r2SCAN+D3(BJ) run on rhombohedral LaCl2I (#166) finished: unit cell volume (hexagonal axes, Z = 6) = 742.4 Å³
GGA-PBEsol run on aluminum arsenide finished: unit cell volume = 183.4 Å³, number of atoms in the cell = 8
SevenNet-l3i5 (machine-learned potential) run on RbAgCl2 (P-3m1) finished: unit cell volume (4 atoms) = 115.7 Å³, volume per atom = 28.94 Å³
MACE-MPA-0 (machine-learned potential) run on monoclinic Cu2SeO5 (#12) finished: unit cell volume (Z = 4) = 428.2 Å³
PET-OMat-S (machine-learned potential) run on tetragonal CaCo2As2 (#139) finished: unit cell volume = 165.0 Å³, number of atoms in the cell = 10, volume per atom = 16.50 Å³
r2SCAN+rVV10 run on Cd(OCN)2 (C2/m) finished: unit cell volume (14 atoms) = 193.6 Å³, volume per atom = 13.83 Å³
r2SCAN meta-GGA run on InBN2 (P-4m2) finished: unit cell volume (4 atoms) = 40.11 Å³
r2SCAN meta-GGA run on Mg2ScUN4 (P2/m) finished: unit cell volume (8 atoms) = 96.32 Å³, volume per atom = 12.04 Å³
HSE06 hybrid DFT run on orthorhombic MgCuO2 (#67) finished: unit cell volume (Z = 4) = 151.6 Å³
PET-OMAD-S (machine-learned potential) run on sigma-Ta2Al (P42/mnm) finished: unit cell volume = 501.1 Å³, number of atoms in the cell = 30
HSE06+D3 run on rhombohedral Dy2Mg2NiCuBi4 (#160) finished: unit cell volume (hexagonal axes, Z = 3) = 702.9 Å³, volume per atom = 23.43 Å³
GFN1-xTB (tight binding) run on monoclinic In4As3P (#8) finished: unit cell volume = 442.2 Å³, number of formula units Z = 2